formula, symmetry, theory, result
WSi2, Fmmm, DFT-PBEsol, volume of the conventional unit cell 160.4 Å³; number of formula units Z 4; volume per atom 13.36 Å³
NiPt2Ta, No. 139, DFT-r2SCAN, volume of the conventional unit cell (Z = 2) 116.1 Å³; volume per atom 14.52 Å³